First-principles data

Calculations on the Mg–B complex (MgSi–BSi) in 4H-SiC (P6_3mc) with HSE06 (remark: B_Si–Mg_Si can rearrange into a lower defect; another spin is within 0.1 eV) yield a net spin moment at charge 0 of 3 μ_B and a net spin moment at charge -1 of 2 μ_B.
With HSE06, we obtain for Ge on Al's site next to Zn on Al's site in α-Al2O3 (R-3c) (remark: some electrons of Ge_Al–Zn_Al(-4) may be the host's own; Ge_Al–Zn_Al(-4) may not be converged) a net spin moment at charge -4 of 0 μ_B.
Calculations on a missing N atom (VN) in Si2N2O (Cmc2_1) with HSE06 (remark: v_N(+3) can rearrange into a lower defect; v_N can rearrange into a lower defect) yield a net spin moment at charge +3 of 0 μ_B.
With HSE06, we obtain for Mg on Zn's site next to Sn on Ga's site in InGaZnO4 (P2/m) (an ordered alloy) a net spin moment at charge +1 of 0 μ_B.
With HSE06, we obtain for the Mg–Mg complex (MgHf–MgHf) in m-HfO2 a net spin moment at charge -2 of 0 μ_B.
With HSE06, we obtain for the H–Si complex (H_{i}–Si_{Ge}) in diamond-cubic Ge a net spin moment at charge +1 of 0 μ_B and a net spin moment at charge -1 of 0 μ_B.
Calculations on the La–Ga complex (LaZr–GaZr) in monoclinic ZrO2 (P2_1/c) with HSE06 (remark: the host may rearrange around Ga_Zr–La_Zr(0)) yield a net spin moment at charge 0 of 0 μ_B.
With HSE06, we obtain for the Sn–Si complex (SnGa–SiGa) in β-Ga2O3 (C2/m) a net spin moment at charge +2 of 0 μ_B.
With HSE06, we obtain for a vacancy of O next to a vacancy of O in bixbyite In2O3 (Ia-3) a net spin moment at charge +4 of 0 μ_B and a net spin moment at charge +2 of 0 μ_B.
Calculations on the Te–O complex (TeAs–OAs) in B3 AlAs with HSE06 yield a net spin moment at charge +2 of 0 μ_B.
Calculations on the vacancy–P complex (VSi–PSi) in zinc-blende Si0.5Ge0.5 (F-43m) (an ordered alloy) with HSE06 (remark: P_Si–v_Si(-1) can rearrange into a lower defect; P_Si–v_Si can rearrange into a lower defect; another spin is within 0.1 eV) yield a net spin moment at charge -1 of 2 μ_B.
With HSE06, we obtain for the Cl–Ge complex (Cl_{i}–Ge_{Si}) in diamond cubic Si (Fd-3m) a net spin moment at charge +1 of 0 μ_B and a net spin moment at charge 0 of 1 μ_B.
With HSE06, we obtain for the S–Cl complex (SO–ClO) in wurtzite ZnO (P6_3mc) a net spin moment at charge +1 of 0 μ_B.